DFT results

Task: estimate the r2SCAN+rVV10 result for HfO2–ZrO2 glass (95 mol% HfO2, 5 mol% ZrO2) (remark: a learned potential made the glass).
Answer: harmonic lattice specific heat C_V at 100 K 0.116 kJ/(kg K), harmonic lattice specific heat C_V at 150 K 0.172 kJ/(kg K), harmonic lattice specific heat C_V at 200 K 0.217 kJ/(kg K), harmonic lattice specific heat C_V at 250 K 0.250 kJ/(kg K), harmonic lattice specific heat C_V at 300 K 0.275 kJ/(kg K) and harmonic lattice specific heat C_V at 400 K 0.306 kJ/(kg K)

Task: estimate the r²SCAN result for the (20-21) Re3Co surface [P6_3/mmc, #194].
Answer: work function Φ 5.07 eV

Task: estimate the r²SCAN result for Y3MgCu3 [Cmcm, #63].
Answer: product of resistivity and electron mean free path along the least favourable axis 33.5 ×10⁻¹⁶ Ω m²

Q: What does r2SCAN+rVV10 give for RbLiTl2Cl8 [R32, #155]?
A: The first-neighbor distance r(Tl–Cl) is 2.45 Å, the first-neighbor distance r(Li–Cl) is 2.65 Å and the first-neighbor distance r(Rb–Cl) is 3.65 Å.

Q: What does r2SCAN+rVV10 give for ScP2S6 [R3, #146]?
A: The first moment of the normalized scandium partial phonon density of states is 200 cm^-1, the first moment of the normalized phosphorus partial phonon density of states is 356 cm^-1 and the first moment of the normalized sulfur partial phonon density of states is 232 cm^-1.

Task: estimate the r2SCAN+rVV10 result for Ca2LaInTe4 [P2/m, #10].
Answer: vib. free energy (50 K) 18 meV/atom, vib. free energy (100 K) 10 meV/atom, vib. free energy (200 K) -20 meV/atom, vib. free energy (298 K) -61 meV/atom, vib. free energy (600 K) -233 meV/atom and vib. free energy (1000 K) -521 meV/atom

Q: What does r²SCAN give for CaGa6 [P4/mmm, #123]?
A: The theoretical density is 5.46 g/cm³.

Task: estimate the HSE result for Rb5Au2OCl [Immm, #71].
Answer: calculated energy band gap 1.88 eV

Task: estimate the HSE result for Mo2Ir3Ni3 [P-6m2, #187].
Answer: calculated energy band gap 0.00 eV

Q: What does r²SCAN give for AcInPuO6 [P-31c, #163]?
A: The ab-plane hole mass is 5.1 mₑ and the hole mass parallel to the c-axis is 14 mₑ.

Task: estimate the GGA-PBEsol result for MgAgI3 [R-3, #148].
Answer: frequency of the lowest Γ-point optical mode (negative values denote imaginary frequencies) 27.73 cm^-1, relative permittivity ε_r (electronic contribution, averaged over directions) 4.833, long-wavelength index of refraction (isotropic average) 2.199 and linear birefringence (e-ray index minus o-ray index) -0.255

Task: estimate the r2SCAN and r2SCAN+rVV10 result for HfSeS [P3m1, #156].
Answer: ε(0) 27.8
When HfSeS (CdI2 type, P-3m1) is measured, the static permittivity is 37 (in the basal plane, 298 K, from oscillator fit to reflectance, infrared reflectance).

Task: estimate the r2SCAN with HSE06 band edges result for carbon incorporated on the oxygen sublattice (C_O) in β-lithium phosphate (Wyckoff site 4b, x = 0.21, y = 0.69, z = 0.4).
Answer: ZPL position for hole capture by a center of charge -1 4.91 eV, Franck-Condon shift d_FC for capture of a hole by a center of charge -1 1.36 eV, average phonon energy for hole capture in charge state -1 87 meV, lower-bound estimate of the Huang–Rhys parameter S for hole trapping in charge state -1 15.7, classical activation barrier to radiationless hole capture at a centre of charge -1 2.30 eV and emission peak energy for radiative hole capture in charge state -1 3.54 eV

Q: What does r2SCAN+U give for CuFeAlO4 [P2_1, #4]?
A: The c_v at 298 K is 0.610 kJ/(kg K).

Task: estimate the r²SCAN result for YIrB [P-6m2, #187].
Answer: wavelength of the reflectance dip 480 nm and dip reflectance 38 %

Q: What does r2SCAN+SOC give for ZrWN [Imma, #74]?
A: The volume per atom is 13.6 A^3/atom.

Task: estimate the r2SCAN+rVV10 with HSE06 band edges result for Pm-3m Ti3AlC(110) on Pbcn MgTe2O5(001) (remark: this method failed a lab check: a barrier's change between two metals on one substrate).
Answer: n-type Schottky barrier height 1.18 eV and p-type Schottky barrier height 2.09 eV

Q: What does r2SCAN+rVV10 give for orthorhombic AlO2H (100) on a tetragonal ZnCN2 (100) substrate?
A: The ideal work of separation (W_sep) is 0.554 J/m2, the shortest nearest-neighbour distance across the interface is 1.85 Å and the interface dipole Δ is -1.66 eV.

Q: What does r²SCAN give for La2NiPdAs2 [P-6m2]?
A: The La-5d N(E_F) per eV per La atom is 0.37, the La-4f N(E_F) per eV per La atom is 0.032, the Ni-3d N(E_F) per eV per Ni atom is 0.082, the Pd-4d N(E_F) per eV per Pd atom is 0.088, the As-4s N(E_F) per eV per As atom is 0.002 and the As-4p N(E_F) per eV per As atom is 0.093.

Task: estimate the r2SCAN+rVV10 with HSE06 band edges result for chlorine incorporated on the oxygen sublattice (Cl_O) in C18H15CrNO3 [P-1, #2] (crystallographic site 2i, (x, y, z) = (0.41, 0.1, 0.03)).
Answer: zero-phonon line (ZPL) for electron capture at q = +1 2.47 eV, lattice reorganization energy λ (e⁻ capture, initial q = +1) 0.81 eV, ⟨ħω⟩ (e⁻ capture, initial q = +1) 75 meV, S (Huang–Rhys, lower bound) for e⁻ capture at q = +1 10.7, configuration-coordinate crossing-point barrier for electron capture by the +1 charge state 0.86 eV and peak emission energy E_em for electron capture at charge +1 (if radiative) 1.66 eV

Task: estimate the r2SCAN shifted to the HSE06 gap result for Cs2Na3TlO4 [P2_1/c, #14].
Answer: static refractive index n(0) 1.87, electronic part of the relative permittivity (ε_el) 3.48, refractive index at 589 nm 1.95, optical anisotropy Δn in the long-wavelength limit 0.029, optical anisotropy Δn (589 nm) 0.032 and Abbe value 11

Q: What does r2SCAN+rVV10 give for C14H14Cl2N4O4 [P2_1/c, #14]?
A: The heat of formation is -0.30 eV/atom.

Task: estimate the r2SCAN+rVV10 result for P63/mmc Zr3Al3C5(0001) on Fm-3m Co(111).
Answer: ideal work of separation (W_sep) 3.52 J/m2, shortest nearest-neighbour distance across the interface 2.40 Å and work function difference (Zr3Al3C5 minus Co) -1.96 eV

Task: estimate the r²SCAN result for the (01-12) KNaSO4 surface [P-3m1, #164] (terminated by 2 O, with O beneath).
Answer: filled surface-state position with respect to the VB maximum 0.23 eV and direction-averaged surface stress (tensile positive) 0.5 N/m